Computed values

Formula & Space group & Method & Remark & Result \\
\hline
LuCuO2 & P63/mmc & MS0 & - & unit cell volume (8 atoms) 116.7 Å³; volume per atom 14.58 Å³ \\
K3CuS2 & P42/mcm & HSEsol & - & unit cell volume (Z = 2) 351.0 Å³ \\
tetragonal Li2Ag2Au2InAl & #115 & r²SCAN & - & unit cell volume (8 atoms) 131.4 Å³; volume per atom 16.42 Å³ \\
orthorhombic CaMgTi2O6 & #26 & r²SCAN & - & unit cell volume (Z = 2) 211.2 Å³ \\
orthorhombic Sr3Ag2O5 & #71 & r²SCAN & - & unit cell volume (Z = 2) 306.4 Å³ \\
orthorhombic aluminum tantalate & #65 & SG4 & - & unit cell volume 124.0 Å³; number of atoms in the cell 12 \\
monoclinic MgZr2Au6 & #12 & r²SCAN & - & unit cell volume 333.0 Å³; number of atoms in the cell 18; volume per atom 18.50 Å³ \\
monoclinic LiTlScCl5 & #15 & r²SCAN+rVV10 & - & unit cell volume 834.2 Å³; number of atoms in the cell 32; volume per atom 26.07 Å³ \\
tetragonal Ca2LaSe & #129 & r²SCAN & - & unit cell volume 287.5 Å³; number of formula units Z 2 \\
BaSrZr2S6 & P-6m2 & GGA-PBE & - & unit cell volume 252.5 Å³; number of atoms in the cell 10 \\
hexagonal nitrogen trifluoride & #186 & r²SCAN & - & unit cell volume 120.5 Å³; number of atoms in the cell 8; volume per atom 15.06 Å³ \\
monoclinic Li2In2S3Se & #5 & GGA-PBEsol & - & unit cell volume 371.2 Å³; number of formula units Z 2 \\
monoclinic YScFe2CGe2 & #8 & MACE-MPA-0 (machine-learned potential) & - & unit cell volume (14 atoms) 214.7 Å³; volume per atom 15.34 Å³ \\
monoclinic Cu2SiSe3 & #9 & HSE & - & unit cell volume (24 atoms) 505.4 Å³; volume per atom 21.06 Å³ \\
ScHf3Zr2 & P-62m & r²SCAN & - & unit cell volume (Z = 1) 137.6 Å³; volume per atom 22.93 Å³ \\
orthorhombic MoVN2 & #25 & PET-OMat-S (machine-learned potential) & - & unit cell volume 37.67 Å³; number of atoms in the cell 4 \\
tetragonal Pd2Ag2Zn & #139 & r²SCAN & - & unit cell volume 154.7 Å³; number of formula units Z 2 \\
tetragonal W2Mo2GeSi7 & #99 & PET-MAD-S 1.6 (machine-learned potential) & - & unit cell volume 162.2 Å³; number of formula units Z 1; volume per atom 13.52 Å³ \\
tetragonal Hf3ZrRh2 & #99 & PET-MAD-S 1.6 (machine-learned potential) & - & unit cell volume 113.5 Å³; number of formula units Z 1 \\
orthorhombic KMn4AsS3 & #38 & r²SCANh & - & unit cell volume 473.8 Å³; number of formula units Z 2 \\
tetragonal V3NbN4 & #139 & r²SCAN & - & unit cell volume 147.6 Å³; number of formula units Z 2 \\
tetragonal FeCo2 & #123 & r²SCAN & - & unit cell volume 67.56 Å³; number of atoms in the cell 6 \\
Nb2TiTa2C5 & R3m & rMS-RPBEl & - & unit cell volume (hexagonal axes, 30 atoms) 329.6 Å³ \\
β′-AgZn & - & GGA-PBE & - & unit cell volume 32.34 Å³; number of formula units Z 1 \\
hexagonal WMo3Se8 & #187 & GFN1-xTB (tight binding) & doubtful: it relaxed to a cell whose proportions differ from the given one's by over 8% & unit cell volume 236.9 Å³; number of formula units Z 1 \\
MgCo5(P2O7)4 & P-1 & r²SCAN+U & - & unit cell volume (42 atoms) 553.6 Å³ \\
orthorhombic CsCuS2 & #63 & GGA-PBE & - & unit cell volume (Z = 4) 562.6 Å³ \\
triclinic C10H12N2O11S2U & #2 & r²SCAN+rVV10 & - & unit cell volume (76 atoms) 795.0 Å³ \\
orthorhombic GePS & #62 & r²SCAN & - & unit cell volume 550.3 Å³; number of atoms in the cell 24; volume per atom 22.93 Å³ \\
orthorhombic SrRhO3 & #62 & r²SCAN & - & unit cell volume (20 atoms) 242.8 Å³ \\
fcc yttrium & #225 & r²SCAN & - & unit cell volume (4 atoms) 132.8 Å³ \\
orthorhombic Y2PdAuAl4 & #38 & GGA-PBEsol & - & unit cell volume (Z = 2) 299.8 Å³ \\